DFT results

crystal	space group	functional	remark	enthalpy of formation [eV per atom]
Sc₂AuZn₂	Cm	r²SCAN	-	-0.54
IrSi₃	P6₃mc	PBEsol	-	0.02
Cs₂AgCl₃	Pnma	r2SCAN+rVV10	-	-1.79
LaYTe2F2	P2/m	PBEsol	-	-2.56
Cs₂ThO₃	Cmcm	r2SCAN+rVV10	-	-2.69
Ta₂TiC₃	Immm	r²SCAN	-	-0.90
Sr₂CaCu₃O₆	P4/mmm	r2SCAN+U	-	-1.93
VTiNbS6	R3	rev-vdW-DF2	-	-1.22
Pd₂Te₃	Pmmn	r2SCAN+rVV10	-	-0.27
tolovkite (IrSbS)	-	r2SCAN+D4	-	-0.61
Sc4Pb2O	I4/mmm	PBEsol	-	-1.23
Pt2AgCu3	P4/mmm	AM05	doubtful: it includes the strain energy of another functional's geometry	-0.07
SrLiP	P63/mmc	optPBE-vdW	-	-1.08
Sc₆AgTe₂	P6̄2m	rMS-RPBEl	doubtful: it includes the strain energy of another functional's geometry	-0.64
CeYO₂I₂	P4mm	r2SCAN+rVV10	-	-3.01
Hf₂AuSi₂	P4/mbm	r²SCAN	-	-0.65